{"compound": "RhCo2Sr3O9", "space_group": "C2", "method": "r²SCAN+U", "unit cell volume (Z = 2) [Å³]": 358.5}
{"compound": "TaIr2", "space_group": "P2/m", "method": "r2SCAN", "unit cell volume [Å³]": 91.30, "number of atoms in the cell": 6, "volume per atom [Å³]": 15.22}
{"compound": "LaHCl2", "space_group": "R3m", "method": "PET-MAD-S 1.6+D3(BJ) (machine-learned potential)", "unit cell volume (hexagonal axes) [Å³]": 272.4, "number of atoms in the cell": 12}
{"compound": "Zr2FeZn", "space_group": "P4/mmm", "method": "MS1", "unit cell volume (Z = 1) [Å³]": 69.86}
{"compound": "tin monoxide (SnO)", "space_group": "I4_1/a", "method": "r2SCAN", "unit cell volume [Å³]": 651.2, "number of atoms in the cell": 32}
{"compound": "Ga2AlInTeSe3", "space_group": "Cm", "method": "r²SCAN+D3(BJ)", "unit cell volume [Å³]": 440.9, "number of formula units Z": 2}
{"compound": "AlYBN3", "space_group": "Cmcm", "method": "rev-vdW-DF2", "unit cell volume (Z = 4) [Å³]": 264.9}
{"compound": "Cd2Ho", "space_group": "P6/mmm", "method": "r2SCAN", "unit cell volume [Å³]": 71.31, "number of formula units Z": 1}